Calculated properties

NiAgBaF6 in C2 was studied in PET-OMat-S+D3(BJ) (machine-learned potential), where its volume of the unit cell (Z = 2) equals 304.2 Å³.